We ran r2SCAN+rVV10 on monoclinic Ti4PtS10 in C2/m, No. 12 and found that its ⟨dNN⟩ (Ti site, 6-fold coordination) is 2.425 Å.